Computed values

| compound | space group | method | result |
|---|---|---|---|
| α-bismuth monoiodide | C2/m, No. 12 | PBE+D3(BJ) | cell volume V (Z = 16) 1251 Å³ |
| vacancy-ordered double perovskite cesium hexachlorostannate(IV) | Fm-3m, No. 225 | PET-MAD-S 1.6 (machine-learned potential) | cell volume V 1148 Å³; number of atoms in the cell 36; volume per atom 31.89 Å³ |
| monoclinic CuCrP2Te6 | C2, No. 5 | r²SCAN+rVV10 | cell volume V 554.4 Å³; number of atoms in the cell 20 |
| monoclinic CuBiO2 | C2/m, No. 12 | PBEsol0 | cell volume V 269.6 Å³; number of formula units Z 4 |